Calculated properties

Crystal; Symmetry; Theory; Calculated electronic band gap [eV]
Sr3LuScO6; R-3c; DFT-HSE06; 5.37